DFT-r2SCAN predicts that Er₅Si₄ [P2₁/c] has a minimum Si–Si interatomic distance of 2.44 Å and a minimum erbium–silicon bond distance d_min of 2.81 Å.